crystal & symmetry & theory & Sommerfeld constant γ from r2SCAN [mJ/(mol K²)] \\
\hline
BaAu$_2$Si$_2$ & I4/mmm, no. 139 & r2SCAN with the coupling to phonons & 6.86 \\
PtTl$_2$ & I4/mcm, no. 140 & r2SCAN with the coupling to phonons & 4.73 \\
ErTa4C5 & R-3m & r2SCAN with the coupling to phonons & 11.58 \\
ScRu$_2$Al & Fm-3m, no. 225 & r2SCAN with the coupling to phonons & 15.28 \\
ErNb$_4$C$_5$ & R-3m, no. 166 & r2SCAN with the coupling to phonons & 15.13 \\
YC4 & Cmcm & r2SCAN with the coupling to phonons & 1.77 \\
LaPdSi3 & I4mm & r2SCAN with the coupling to phonons & 4.06 \\
SrAgAu$_4$ & F-43m, no. 216 & r2SCAN with the coupling to phonons & 5.44 \\
ZrGe$_2$ (zirconium digermanide) & Cmcm, no. 63 & r2SCAN with the coupling to phonons & 2.33 \\